Calculated properties

Crystal	Space group	Theory	Magnetic moment [μB/formula unit]
Ca2SnSbI5	#156	r2SCAN+rVV10	0.00
orthorhombic copper germanate	-	r2SCAN+rVV10	0.00